[r2SCAN+rVV10] SrSn2Bi2 (P21/m): energy width ΔE of the hyperbolic window = 0.00 eV, mean imaginary part of the interband dielectric function from 800 to 2500 nm = 53
[r2SCAN] Au2 Hf1 In1 (P4/mmm, No. 123): energy width ΔE of the hyperbolic window = 0.00 eV, mean imaginary part of the interband dielectric function from 800 to 2500 nm = 34